Computed values

Calculations on DyCuOSe (P4/nmm) with r2SCAN yield a volume of 16.5 A^3/atom.
With r2SCAN, we obtain for Sc2TaCo2 (Immm) a volume of 16.8 A^3/atom.
With SCAN+rVV10, we obtain for Cs2SiS3 (C2/m) (-1.5% uniaxial strain along [010]) a volume of 32.2 A^3/atom.
Calculations on 9R-BaSiO3 with BLYP yield a volume of 12.7 A^3/atom.